DFT results

Within MACE-MPA-0 (machine-learned potential), GaBAsN [Cm] is found to have a unit cell volume of 321.3 Å³, a number of atoms in the cell of 24 and a volume per atom of 13.39 Å³.

Within PET-MAD-S 1.6+D3(BJ) (machine-learned potential), Te₄Bi₃AsCl₄ [Cm] is found to have a unit cell volume of 759.9 Å³ and a number of atoms in the cell of 24.